Calculated properties

1. ZrO2 (space group Pca2_1, No. 29), substitutional Ta on the Zr site (Ta_Zr): r2SCAN with HSE06 band edges ZPL (h⁺ capture at q = 0) 4.64 eV, dFC (hole capture, initial charge state 0) 0.75 eV, average phonon energy for hole capture in charge state 0 77 meV, lower bound on the Huang–Rhys factor S for hole capture in charge state 0 9.8, classical barrier ΔEb for non-radiative hole capture in the 0 charge state 5.03 eV, Eem (radiative h⁺ capture, initial charge 0) 3.89 eV
2. YScAl4(111) surface (space group F-43m, No. 216), terminated by Y over Al: DFT-r2SCAN work function 3.07 eV
3. C9H6F3NOS (space group P2_1, No. 4): r2SCAN+rVV10 single-crystal elastic constant C44 7.0 GPa, single-crystal elastic constant C55 7.0 GPa, single-crystal elastic constant C66 7.1 GPa, single-crystal elastic constant C15 0.4 GPa, single-crystal elastic constant C25 -2.3 GPa, single-crystal elastic constant C35 3.7 GPa
4. W5Mo4 (space group I4/mmm): DFT-r2SCAN calculated Eg 0.00 eV
5. Au3Cd (space group Pm-3m, No. 221): DFT-r2SCAN (remark: metallic, and in good metals electrons carry most of the heat) electronic thermal conductivity from the Wiedemann–Franz law at room temperature 120 W/(m·K), B/G 8.08, longitudinal wave velocity 3.08 km s⁻¹, vt 1.00 km s⁻¹, average sound speed v_avg 1.14 km s⁻¹, Debye temp. 130 K, minimum lattice thermal conductivity κ_min 0.41 W/(m·K)
6. CaZnF4 (space group Cmc2_1, No. 36): DFT-r2SCAN ∂Eg/∂p 4.3 meV/GPa, calculated volumetric deformation potential of the energy gap -0.31 eV, calculated V(∂Eg^dir/∂V) -2.51 eV, bulk modulus −V(∂P/∂V) 72.2 GPa
7. NaInO2 (space group R-3m, No. 166): r2SCAN shifted to the HSE06 gap long-wavelength limit of the optical refractive index n∞ 1.86, electronic dielectric constant 3.44, index of refraction n for 589 nm light 1.90, birefringence Δn at long wavelengths 0.074, 589 nm birefringence 0.080, Abbe number 29
8. LiClF (space group P-1, No. 2): DFT-HSE06 calculated Eg 4.72 eV
9. NaTcH2Cl8 (space group C2/m, No. 12): r2SCAN+rVV10 on-site magnetic moment m_Tc 1.48 Bohr magnetons
10. Cu4HfSe4 (space group I-42m, No. 121): DFT-r2SCAN convex hull distance ΔE_hull 48 meV atom⁻¹, E_coh per atom 4.14 eV atom⁻¹, mass per unit volume 6.68 g/cm3, ΔHf (incl. SOC) -0.575 eV atom⁻¹
11. SrCuNpS3 (space group Cmcm, No. 63): DFT-r2SCAN E_f -1.82 eV atom⁻¹
12. NdMnSbO (space group P4/nmm): DFT-r2SCAN (remark: 4f levels left out) convex hull distance ΔE_hull 0.0 meV atom⁻¹, mass per unit volume 6.68 g/cm3, total magnetization excluding 4f moments 0.00 μB per formula unit, ΔHf (incl. SOC) -1.923 eV atom⁻¹
13. CaPo (space group P6_3/mmc, No. 194), temperature: 300: Boltzmann equation in PET-MAD, on a structure that the potential relaxed and DFT didn't average κL at room temperature (MLIP, BTE) 3.46 W/(m·K), phonon thermal conductivity in the direction of highest conductivity at room temperature from Boltzmann transport calculations with an ML potential 3.51 W/(m·K), smallest eigenvalue of κ_lat (ML potential, phonon BTE, T = 300 K) 3.43 W/(m·K), lattice thermal conductivity anisotropy ratio κ_max/κ_min at room temperature (BTE, machine-learned potential) 1.02, isotropic average of κl at room temperature in the absence of isotopic disorder (MLFF-based Boltzmann transport calculation) 3.47 W/(m·K), mean relative phonon linewidth at room temperature (BTE, machine-learning potential) 2.61 %
14. C2H6P2S6 (space group P21/c): GW (G0W0 from r2SCAN) calculated Eg 3.74 eV
15. Mn2VO4(OH) (space group Pnma, No. 62): r2SCAN+U NN O–H separation 0.97 Å, NN V–O separation 1.66 Å, NN Mn–O separation 2.00 Å
16. NaNiFeF6 (space group P-31c): r2SCAN+U shifted to the HSE06 gap long-wavelength limit of the optical refractive index n∞ 1.50, electronic dielectric constant 2.24, index of refraction n for 589 nm light 1.51, birefringence Δn at long wavelengths 0.040, 589 nm birefringence 0.044, Abbe number 42
17. TiPtCu2 (space group P21/m): DFT-HSE06 calculated Eg 0.00 eV
18. YF3(001) (β-YF3 structure)/Sc(0001) interface: r2SCAN+rVV10 (remark: this method failed a lab check: a work of adhesion's change between two substrates) work of separation (WoS) 1.21 J/m^2, W_adh (upper limit 2 × metal surface energy) 1.21 J/m^2, wetting angle 101 degrees
19. Nb3O7Cl (space group Pnma, No. 62): DFT-r2SCAN average electron effective mass 0.78 m0
20. ZrV2C2 (space group R-3m, No. 166): DFT-PBEsol lowest optical phonon frequency at Γ (imaginary shown as negative) 146.8 cm^-1
21. In2Ga4AlP7 (space group Imm2, No. 44), -2% [100] uniaxial strain: DFT-r2SCAN lowest optical phonon frequency at Γ (imaginary shown as negative) 52.64 cm^-1, average ε∞ 9.145, isotropically averaged refractive index n(λ → ∞) 3.024
22. Lu(ClO4)3·3H2O (space group P-1, No. 2): r2SCAN+rVV10 shifted to the HSE06 gap threshold energy for direct absorption of 1 per micrometer 8.26 eV, calculated absorption onset relative to the band gap 0.37 eV, threshold energy for direct absorption of 10 per micrometer 8.73 eV, direct absorption coefficient at 589 nm 0.00 per μm, ideal solar conversion efficiency of a 0.5 micron thick PV cell without phonon-assisted absorption 0.0 %
23. BeO (space group P4_2/mnm, No. 136), -1% [110] uniaxial strain: HSE06+BSE Eb (lowest direct exciton) 0.727 eV, energy of the first bright exciton 8.577 eV, index of refraction n at a wavelength of 589 nm accounting for electron-hole attraction 1.753; vs expt.: unstrained BeO (P63mc): refractive index = 1.73; unstrained BeO (wurtzite, P63mc): exciton binding energy = 0.175 eV
24. Ag2GaBS4 (space group I-4, No. 82): DFT-r2SCAN (remark: signs depend on the cell's orientation) r41 Pockels coefficient -2.61 pm/V, r63 Pockels coefficient -2.13 pm/V, r51 Pockels coefficient 1.61 pm/V, r13 Pockels coefficient 1.51 pm/V